{"formula": "NbPdGa", "sg": "I4mm", "xc": "PBEsol", "cell volume [Å³]": 91.33, "number of atoms in the cell": 6, "volume per atom [Å³]": 15.22}